[DFT-r2SCAN] monoclinic Mg4SnBi intermetallic in C2/m, #12: C_abs/V of a small sphere in water (400–700 nm) = 8.9 μm²/μm³, C_abs/V of a small sphere in water (700–1350 nm) = 8.3 μm²/μm³
[DFT-r2SCAN] tetragonal ordered Hf0.5Zr0.5Fe in P4/mmm, #123: C_abs/V of a small sphere in water (400–700 nm) = 11 μm²/μm³, C_abs/V of a small sphere in water (700–1350 nm) = 4.4 μm²/μm³
[DFT-r2SCAN] Sc3MgPt2 in P4/mmm: C_abs/V of a small sphere in water (400–700 nm) = 28 μm²/μm³, C_abs/V of a small sphere in water (700–1350 nm) = 6.7 μm²/μm³
[DFT-r2SCAN] Zr4GaSb in P4/mcc: C_abs/V of a small sphere in water (400–700 nm) = 15 μm²/μm³, C_abs/V of a small sphere in water (700–1350 nm) = 5.3 μm²/μm³
[DFT-r2SCAN] orthorhombic Hf3TaGa2 intermetallic in Fmm2, #42: C_abs/V of a small sphere in water (400–700 nm) = 14 μm²/μm³, C_abs/V of a small sphere in water (700–1350 nm) = 6.0 μm²/μm³
[DFT-r2SCAN] tetragonal ScMnNiP2 (scandium manganese nickel phosphide) in I-4m2, #119: C_abs/V of a small sphere in water (400–700 nm) = 16 μm²/μm³, C_abs/V of a small sphere in water (700–1350 nm) = 3.3 μm²/μm³
[DFT-r2SCAN] cubic terbium hexaboride in Pm-3m, #221: C_abs/V of a small sphere in water (400–700 nm) = 13 μm²/μm³, C_abs/V of a small sphere in water (700–1350 nm) = 24 μm²/μm³
[DFT-r2SCAN] cubic YFe4Zn intermetallic in F-43m, #216: C_abs/V of a small sphere in water (400–700 nm) = 17 μm²/μm³, C_abs/V of a small sphere in water (700–1350 nm) = 4.6 μm²/μm³
[DFT-r2SCAN] cubic YAu4Bi intermetallic in F-43m, #216: C_abs/V of a small sphere in water (400–700 nm) = 12 μm²/μm³, C_abs/V of a small sphere in water (700–1350 nm) = 3.2 μm²/μm³
[DFT-r2SCAN] rhombohedral Ca3Cu8Zn intermetallic in R3m, #160: C_abs/V of a small sphere in water (400–700 nm) = 27 μm²/μm³, C_abs/V of a small sphere in water (700–1350 nm) = 4.3 μm²/μm³
[DFT-r2SCAN] tetragonal MoCrPt6 intermetallic in P4/mmm, #123: C_abs/V of a small sphere in water (400–700 nm) = 9.3 μm²/μm³, C_abs/V of a small sphere in water (700–1350 nm) = 3.3 μm²/μm³
[DFT-r2SCAN] tetragonal Ba2In2Sn5 intermetallic in P4/mmm, #123: C_abs/V of a small sphere in water (400–700 nm) = 15 μm²/μm³, C_abs/V of a small sphere in water (700–1350 nm) = 3.2 μm²/μm³
[DFT-r2SCAN] cubic Sc2CoGa intermetallic in Fm-3m, #225: C_abs/V of a small sphere in water (400–700 nm) = 13 μm²/μm³, C_abs/V of a small sphere in water (700–1350 nm) = 5.8 μm²/μm³
[DFT-r2SCAN] monoclinic Ba2CuAu2 intermetallic in C2/m, #12: C_abs/V of a small sphere in water (400–700 nm) = 31 μm²/μm³, C_abs/V of a small sphere in water (700–1350 nm) = 8.0 μm²/μm³
[DFT-r2SCAN] cubic LaPd7 intermetallic in Fm-3m, #225: C_abs/V of a small sphere in water (400–700 nm) = 19 μm²/μm³, C_abs/V of a small sphere in water (700–1350 nm) = 6.1 μm²/μm³
[DFT-r2SCAN] Ag5S2F2 in C2/m: C_abs/V of a small sphere in water (400–700 nm) = 7.8 μm²/μm³, C_abs/V of a small sphere in water (700–1350 nm) = 14 μm²/μm³
[DFT-r2SCAN] tetragonal Pd8Ga2P (palladium gallium phosphide) in P4/mmm, #123: C_abs/V of a small sphere in water (400–700 nm) = 14 μm²/μm³, C_abs/V of a small sphere in water (700–1350 nm) = 3.1 μm²/μm³
[DFT-r2SCAN] hexagonal PtAg intermetallic in P-6m2, #187: C_abs/V of a small sphere in water (400–700 nm) = 21 μm²/μm³, C_abs/V of a small sphere in water (700–1350 nm) = 4.1 μm²/μm³
[DFT-r2SCAN] orthorhombic La3Ni2Sn3 intermetallic in Cmcm, #63: C_abs/V of a small sphere in water (400–700 nm) = 15 μm²/μm³, C_abs/V of a small sphere in water (700–1350 nm) = 5.5 μm²/μm³
[DFT-r2SCAN] trigonal ZrNi2P2 (zirconium nickel phosphide) in P-3m1, #164: C_abs/V of a small sphere in water (400–700 nm) = 15 μm²/μm³, C_abs/V of a small sphere in water (700–1350 nm) = 8.2 μm²/μm³
[DFT-r2SCAN] rhombohedral CaGeSi in R-3m, #166: C_abs/V of a small sphere in water (400–700 nm) = 8.1 μm²/μm³, C_abs/V of a small sphere in water (700–1350 nm) = 1.9 μm²/μm³
[DFT-r2SCAN] tetragonal Sc3Os2Al intermetallic in P4/mmm, #123: C_abs/V of a small sphere in water (400–700 nm) = 10 μm²/μm³, C_abs/V of a small sphere in water (700–1350 nm) = 8.4 μm²/μm³
[r2SCAN+rVV10] rhombohedral CsAmTe2 (cesium americium telluride) in R-3m, #166: C_abs/V of a small sphere in water (400–700 nm) = 7.4 μm²/μm³, C_abs/V of a small sphere in water (700–1350 nm) = 3.5 μm²/μm³
[DFT-r2SCAN] orthorhombic BaNi2In intermetallic in Pmma, #51: C_abs/V of a small sphere in water (400–700 nm) = 23 μm²/μm³, C_abs/V of a small sphere in water (700–1350 nm) = 7.0 μm²/μm³
[DFT-r2SCAN] tetragonal LaNiPdSb2 (lanthanum nickel palladium antimonide) in P4/nmm, #129: C_abs/V of a small sphere in water (400–700 nm) = 17 μm²/μm³, C_abs/V of a small sphere in water (700–1350 nm) = 7.4 μm²/μm³
[r2SCAN+rVV10] tetragonal SrCuSb2 (strontium copper antimonide) in P4/nmm, #129: C_abs/V of a small sphere in water (400–700 nm) = 25 μm²/μm³, C_abs/V of a small sphere in water (700–1350 nm) = 5.5 μm²/μm³
[DFT-r2SCAN] Sc4Mg5Ag2 in P2/m: C_abs/V of a small sphere in water (400–700 nm) = 26 μm²/μm³, C_abs/V of a small sphere in water (700–1350 nm) = 5.4 μm²/μm³
[DFT-r2SCAN] DyZnIn in P63/mmc: C_abs/V of a small sphere in water (400–700 nm) = 17 μm²/μm³, C_abs/V of a small sphere in water (700–1350 nm) = 6.5 μm²/μm³
[r2SCAN+U] tetragonal CuMg6CoO8 (copper magnesium cobalt oxide) in P4/mmm, #123: C_abs/V of a small sphere in water (400–700 nm) = 5.2 μm²/μm³, C_abs/V of a small sphere in water (700–1350 nm) = 9.7 μm²/μm³
[DFT-r2SCAN] cubic GdAg6O8Cl in Fm-3m, #225: C_abs/V of a small sphere in water (400–700 nm) = 18 μm²/μm³, C_abs/V of a small sphere in water (700–1350 nm) = 12 μm²/μm³
[DFT-r2SCAN] ThRh3 in Pm-3m: C_abs/V of a small sphere in water (400–700 nm) = 19 μm²/μm³, C_abs/V of a small sphere in water (700–1350 nm) = 3.3 μm²/μm³
[DFT-r2SCAN] orthorhombic Y2NiPdGa4 intermetallic in Amm2, #38: C_abs/V of a small sphere in water (400–700 nm) = 16 μm²/μm³, C_abs/V of a small sphere in water (700–1350 nm) = 5.4 μm²/μm³